{"compound": "TaVBe4", "space_group": "P-6m2", "method": "DFT-r2SCAN", "total magnetic moment [μB per formula unit]": 0.00}
{"compound": "YAlGe", "space_group": "Cmcm", "method": "DFT-r2SCAN", "total magnetic moment [μB per formula unit]": 0.00}
{"compound": "TaTiO4", "space_group": "Cmmm", "method": "DFT-r2SCAN", "total magnetic moment [μB per formula unit]": 0.86}
{"compound": "Tm8Rh3Ir5", "space_group": "Pm-3m", "method": "DFT-r2SCAN", "remark": "4f moments left out", "total magnetic moment [μB per formula unit]": 0.00}
{"compound": "CuNi9O10", "space_group": "P-1", "method": "r²SCAN+U", "remark": "the magnetic order is undecided", "total magnetic moment [μB per formula unit]": 1.0}
{"compound": "CaBeF4", "space_group": "Cmcm", "method": "DFT-r2SCAN", "total magnetic moment [μB per formula unit]": 0.00}
{"compound": "Rb3NaMn2O8", "space_group": "P-3m1", "method": "r²SCAN+U", "total magnetic moment [μB per formula unit]": 2.00}
{"compound": "Mn6RuPtC2", "space_group": "P4/mmm", "method": "DFT-r2SCAN", "remark": "another spin order may be lower", "total magnetic moment [μB per formula unit]": 15.32}
{"compound": "Li6InN3", "space_group": "C2/m", "method": "DFT-r2SCAN", "total magnetic moment [μB per formula unit]": 0.00}
{"compound": "K4Ta3NbO12", "space_group": "R-3m", "method": "DFT-HSE06", "total magnetic moment [μB per formula unit]": 0.00}
{"compound": "CuVN2", "space_group": "Pna2_1", "method": "DFT-r2SCAN", "total magnetic moment [μB per formula unit]": 0.00}
{"compound": "Pr2Ru2Al2C", "space_group": "C2/m", "method": "HSE03", "remark": "another spin order may be lower", "total magnetic moment [μB per formula unit]": 4.23}
{"compound": "Er3Ni2Al2Si2", "space_group": "Pm", "method": "DFT-r2SCAN", "remark": "4f moments left out", "total magnetic moment [μB per formula unit]": 0.00}
{"compound": "CrIr3", "space_group": "Pm-3m", "method": "AM05", "total magnetic moment [μB per formula unit]": 1.10}
{"compound": "Li2TiTeO6", "space_group": "Pnn2", "method": "DFT-r2SCAN", "total magnetic moment [μB per formula unit]": 0.00}
{"compound": "NiCu", "space_group": "Pm-3m", "method": "DFT-PBEsol", "total magnetic moment [μB per formula unit]": 0.18}
{"compound": "Li2Cr3TeO8", "space_group": "R-3m", "method": "DFT-PBE", "remark": "another spin order may be lower", "total magnetic moment [μB per formula unit]": 8.00}
{"compound": "ScBe2", "space_group": "P6/mmm", "method": "DFT-r2SCAN", "total magnetic moment [μB per formula unit]": 0.00}
{"compound": "Ra2CuSi2O7", "space_group": "P-42_1m", "method": "r²SCAN+U", "total magnetic moment [μB per formula unit]": 0.00}
{"compound": "CsNb3O8", "space_group": "P-1", "method": "DFT-HSE06", "total magnetic moment [μB per formula unit]": 0.00}
{"compound": "PSCl", "space_group": "Cmce", "method": "r²SCAN+D4", "total magnetic moment [μB per formula unit]": 0.00}
{"compound": "MnFeO2", "space_group": "I4_1/amd", "method": "DFT (LDA)", "remark": "another spin order may be lower", "total magnetic moment [μB per formula unit]": 8.33}
{"compound": "Ti4Cr2AlSn", "space_group": "I-42d", "method": "DFT-r2SCAN", "total magnetic moment [μB per formula unit]": 0.90}
{"compound": "CuSbTeSe", "space_group": "Cmc2_1", "method": "DFT-HSE06", "total magnetic moment [μB per formula unit]": 0.00}